Computed values

When the (01-1) surface of Rb2Pb4O7 (P-1) (ending in 2 Rb over O) is calculated with r²SCAN, the theoretical band gap energy at the crystal face is 1.09 eV. We ran r2SCAN+U on the (100) surface of orthoferrite YFeO3 (terminated by 2 O, with Y beneath) and found that its theoretical band gap energy at the crystal face is 2.45 eV. We ran r²SCAN on the (110) surface of monoclinic SnB2S4 (No. 14) (SnB-terminated, with SnS beneath) and found that its theoretical band gap energy at the crystal face is 1.83 eV. When the (110) surface of cubic Dy2CdS4 (No. 227) (terminated by half a plane of Dy, with S beneath) is calculated with r2SCAN+rVV10 (remark: 4f levels left out), the theoretical band gap energy at the crystal face is 0.80 eV. We ran r²SCAN on the (001) surface of orthorhombic Ag2SeO4 (No. 70) (terminated by 2 O, with Ag2Se beneath) and found that its theoretical band gap energy at the crystal face is 0.91 eV. We ran r2SCAN+rVV10 on the (31-1) surface of Al2(SO4)(OH)3Cl·6H2O (C2/c) (ending in H (out of O2H3) over 2 H, half a plane of O, H, O2H2 (out of O2H3) and OH) and found that its theoretical band gap energy at the crystal face is 4.65 eV.